- TiNbO4 (space group Pc): r²SCAN+U unit cell volume 137.2 Å³, number of atoms in the cell 12
- β-KrF2: rVV10 volume of the conventional unit cell (Z = 2) 118.5 Å³
- Cd1 Se1 (space group #152): r²SCAN unit-cell volume (Z = 3) 152.6 Å³, volume per atom 25.43 Å³
- Hg1 Se2 Te2 Zn3 (space group #156): PBEsol+U volume of the conventional unit cell (8 atoms) 209.2 Å³